- tetragonal ScTiSi (P4/nmm, #129): optB86b-vdW unit cell volume 107.1 Å³, number of formula units Z 2
- orthorhombic Sc3IrO7 (C2221, #20): r²SCAN+rVV10 unit cell volume (44 atoms) 490.2 Å³
- tetragonal BaPbTi2O6 (P4/mmm, #123): AM05 unit cell volume 124.3 Å³, number of atoms in the cell 10, volume per atom 12.43 Å³
- Zr2AgCd (P4mm): r²SCAN unit cell volume 84.32 Å³, number of atoms in the cell 4, volume per atom 21.08 Å³